DFT results

Task: estimate the HSE result for Cu-site Fe (Fe_Cu) in ScCoCuSn intermetallic (F-43m) (sublattice concentration 1/8).
Answer: density of states within about 0.4 eV of the Fermi level 0.434 states/eV per atom

Experiment gives Mg2NiH4 (C2/c) a density of 2.685 g/cm³.
Q: What does r²SCAN give for Mg2NiH4 (C2/c)?
A: The density is 2.78 g/cm³, the energy above competing phases is -57 meV/atom and the cohesive energy is 2.78 eV/atom.

Q: What does r²SCAN give for PdFe8Pt3 (P2/m) (remark: without LO-TO splitting)?
A: The highest zone-center phonon is 268 cm⁻¹.

Task: estimate the HSE result for GaSbS2 (P2/c).
Answer: density of states within about 0.4 eV of the Fermi level 0.104 states/eV per atom and highest zone-centre vibration of the computed cell 356.0 cm⁻¹

Task: estimate the r²SCAN result for HfZrMoRh intermetallic (P4mm) (under an applied pressure of 3 GPa).
Answer: lattice constant a 3.272 Å, lattice constant c 6.557 Å, density 11.09 g/cm³, mean distance to the nearest neighbour 2.829 Å, shortest distance from Zr to its first shell of neighbours 2.835 Å and longest distance from Zr to its first shell of neighbours 2.852 Å

Task: estimate the r²SCAN result for NbRh3Zn2 intermetallic (P4/mmm).
Answer: resistivity times mean free path along worst axis 28.7 ×10⁻¹⁶ Ω m²

Task: estimate the r²SCAN result for TlGeClF6 (P1).
Answer: electrons per atom (filled shells, Tl 6s) 0.8, band centre from the valence band top (filled shells, Tl 6s) -5.23 eV, electrons per atom (filled shells, Tl 6p) 0.6, band centre from the valence band top (filled shells, Tl 6p) -3.07 eV, electrons per atom (filled shells, Ge 4s) 0.5 and band centre from the valence band top (filled shells, Ge 4s) -7.33 eV

Q: What does r2SCAN+U give for copper(II) niobate (CuNb2O6) (P-1)?
A: The mean spins with what they induce (Cu) is 1 μB.

Q: What does r²SCAN give for A15 V3Sb (remark: without LO-TO splitting)?
A: The highest zone-center phonon is 278 cm⁻¹.

Q: What does r2SCAN+U give for V2OF5 (P1)?
A: The energy above hull is 6 meV/atom and the density is 3.54 g/cm³.

Task: estimate the r2SCAN+rVV10 result for ZnSbO2Cl (P2_1/m).
Answer: electrons per atom (filled shells, Zn 3d) 10, band centre from the valence band top (filled shells, Zn 3d) -5.48 eV, electrons per atom (filled shells, Sb 5s) 1.6, band centre from the valence band top (filled shells, Sb 5s) -6.36 eV, electrons per atom (filled shells, Sb 5p) 1.5 and band centre from the valence band top (filled shells, Sb 5p) -3.95 eV

Task: estimate the r2SCAN+D4 result for niobium oxide trifluoride (NbOF3) (P2_12_12_1).
Answer: magnetic moment 0.00 μB per atom

Task: estimate the r²SCAN result for Ba7PtAg4 intermetallic (Cm).
Answer: states at the Fermi level 0.67 per eV per atom

Q: What does r2SCAN+SOC give for free carriers (electrons) in InAgGeS4 (I-4)?
A: The Seebeck coefficient at 900 K (doping 1e+18 per cm³) is -474 μV/K, the Seebeck coefficient at 900 K (doping 1e+19 per cm³) is -280 μV/K and the Seebeck coefficient at 900 K (doping 1e+20 per cm³) is -116 μV/K.

Q: What does r²SCAN give for NiGa on a ZnS(110) substrate?
A: The interface energy is 1.17 J/m².

Q: What does r²SCAN give for the rubidium chromium vanadium sulfide RbCrVS3 (P2_1/m)?
A: The field gradient Vzz (Rb) is -5.57 ×10²¹ V/m², the field gradient's asymmetry (Rb) is 0.64, the quadrupole coupling size (Rb) is 18.0 MHz, the highest NQR line (Rb) is 9.59 MHz, the field gradient Vzz (Cr) is 2.22 ×10²¹ V/m² and the field gradient's asymmetry (Cr) is 0.71.

Task: estimate the r2SCAN0 result for manganese tetraboride (MnB4) (P2_1/c).
Answer: isotropic shear modulus 286 GPa, isotropic Young's modulus 645 GPa, isotropic Poisson's ratio 0.126, elastic constant C11 593 GPa, elastic constant C12 77.0 GPa and elastic constant C13 97.7 GPa

Q: What does r²SCAN give for Cu2Se3S (Pm)?
A: The elastic constant (C44) is 30.9 GPa, the elastic constant (C55) is 47.3 GPa, the elastic constant (C66) is 18.8 GPa, the elastic constant (C15) is -4.6 GPa, the elastic constant (C25) is -1.1 GPa and the elastic constant (C35) is -1.7 GPa.

Q: What does HSE03+SOC give for BaZnGa2Al intermetallic (I-4m2)?
A: The lowest optical phonon at the zone centre (negative if imaginary) is 76.87 cm⁻¹.

Q: What does r²SCAN give for the sodium aluminum sulfide Na5AlS4 (P2_1/m)?
A: The volume is 22.1 Å³ per atom.

Q: What does GGA-PBEsol give for Ti2PSb (P63/mmc) (+2% uniaxial strain along [11-20], other dimensions held)?
A: The density of states within about 0.2 eV of the Fermi level is 0.360 states/eV per atom, the energy relative to the unstrained cell is 3.277 meV/atom and the uniaxial stress, positive in tension is 3.784 GPa.

Q: What does r2SCAN+rVV10 give for C17H14N4S (P2_1)?
A: The electron mass (along b) is 2.9 m_e and the electron mass (at 7° from a) is 6.7 m_e.

Task: estimate the r²SCAN result for NbRuPt (Cmcm).
Answer: states at the Fermi level 0.89 per eV per atom

Task: estimate the r²SCAN result for IrZn on amorphous Al2O3 (remark: a learned potential made the glass).
Answer: work function of the parted electrode 4.12 eV and unrelaxed work of separation 1.30 J/m²